First-principles data

With r²SCAN+rVV10, we obtain for triclinic C13H7ClF3NO2S (space group P-1) an effective electron mass at 2° to the [110] direction of 2.4 m_0.